Ca₃(AsO₄)₂ (space group R-3m) by DFT (r2SCAN) → Pugh ratio (K/G) 5.41, longitudinal wave velocity 5.74 km s⁻¹, speed of sound (transverse waves) 2.21 km s⁻¹, Debye-averaged speed of sound 2.51 km s⁻¹, T_Debye 321 K, minimum lattice thermal conductivity 1.0 W/m-K
Hf2PdPt (space group Pmn21) by DFT (r2SCAN) → enthalpy of formation -0.9 eV atom⁻¹
C22H8I2O2 (space group P21/c) by r2SCAN+rVV10 → average net Bader charge per C atom 0.06 e, average net Bader charge per H atom 0.09 e, average net Bader charge per O atom -1.19 e, average net Bader charge per I atom 0.19 e
β-PbO (space group Pbcm), interstitial O, in the growth that favours it most by r2SCAN+rVV10 with HSE06 band edges → E_f(q = +2, EF = E_VBM) 0.00 eV, E_f(q = +1, EF = E_VBM) 0.83 eV, E_f(q = 0, EF = E_VBM) 1.30 eV, E_f(q = -2, EF = E_VBM) 4.83 eV